Calculated properties

When NpPu₆O₁₂ (#148) is calculated with Meep, on r2SCAN, the wire-grid extinction ratio at 248 nm is 11.9 dB and the wire-grid transmittance at 248 nm is 66 %.